Simulation summary

Compound; Space group; System; Functional; Total energy change on exchanging the positions of two nearby atoms [eV]
Dy2CuB8O16; P21/c; Cu and Dy on each other's sites, charge: 0; DFT (r2SCAN); 2.99
ilmenite MgTiO₃; -; single Mg ↔ Ti site swap, charge: 0; DFT (r2SCAN); 1.46
cubic Co₂TaAl intermetallic; Fm-3m, No. 225; single Al ↔ Ta site swap, charge: 0; DFT (r2SCAN); 1.81
double perovskite Ba2MnWO6; Fm-3m; Mn and W on each other's sites, charge: 0; r²SCAN+U; 3.29